{"formula": "NiAl(110) on Sn-terminated SrSnO3(010)", "xc": "r2SCAN+rVV10", "interfacial distance [angstrom]": 1.72}